DFT results

r2SCAN predicts that BaLaCuSi<sub>3</sub> (space group Fmmm) has a calculated band gap of 0.00 eV.
MACE-MPA-0 (machine-learned potential) gives Zr on the Pu site (Zr<sub>Pu</sub>) in fluorite-type plutonium dihydride (on 1 of 8 sublattice sites) (remark: not the ground state) a substitution energy of -0.08 eV.